Mn2TaSe4 (P-1)
functional: DFT-r2SCAN
formation energy: -0.83 eV/atom